First-principles data

crystal, space group, theory, result
AgSbO2, P4mm, SevenNet-l3i5+D3(BJ) (machine-learned potential), cell volume V (Z = 1) 56.55 Å³; volume per atom 14.14 Å³
Ca2V2O7, C2/m, HSE06, unit cell volume 325.1 Å³; number of formula units Z 2
CuRbCs4O2Se, P4/mmm, SevenNet-l3i5 (machine-learned potential), unit cell volume 328.1 Å³; number of atoms in the cell 9
TiPtO4, I41md, SevenNet-l3i5 (machine-learned potential), conventional cell volume (24 atoms) 267.4 Å³
ZnY2Se4 spinel, -, r2SCAN+rVV10, volume of the conventional unit cell 1486 Å³; number of formula units Z 8; volume per atom 26.54 Å³
AsI3 (arsenic triiodide), R-3, PET-OMat-S+D3(BJ) (machine-learned potential), "unit cell volume (hexagonal axes, 24 atoms) 873.1 Å³"
Mg4SiGeO8, Pmc21, rigid-ion Morse (force field), cell volume V 304.9 Å³; number of formula units Z 2; volume per atom 10.89 Å³
HgCd2Se3, Cc, r2SCAN, unit cell volume 697.7 Å³; number of atoms in the cell 24; volume per atom 29.07 Å³